CrNiAs2 (space group P-3m1) by r²SCAN → cell volume V 61.44 Å³, number of formula units Z 1, volume per atom 15.36 Å³
Rb2PtSe2 (space group Immm) by r2SCAN+rVV10 → cell volume V (10 atoms) 287.9 Å³, volume per atom 28.79 Å³
Pd4Al (space group P213) by r²SCAN → unit cell volume (20 atoms) 294.2 Å³, volume per atom 14.71 Å³
Zr2Pd (space group I4/mcm) by r²SCAN → unit-cell volume (12 atoms) 241.9 Å³
Pb2CdS2Se (space group P1) by MACE-MPA-0 (machine-learned potential) → cell volume 166.7 Å³, number of atoms in the cell 6
stannite Cu2HgSnSe4 (space group I-42m) by r²SCAN → cell volume V (16 atoms) 394.9 Å³
chalcopyrite BeSiP2 by MACE-MPA-0+D3(BJ) (machine-learned potential) → volume of the unit cell (16 atoms) 257.5 Å³
Sn3As4 (space group P-43m) by PET-OMat-S (machine-learned potential) → unit-cell volume (Z = 1) 203.8 Å³, volume per atom 29.11 Å³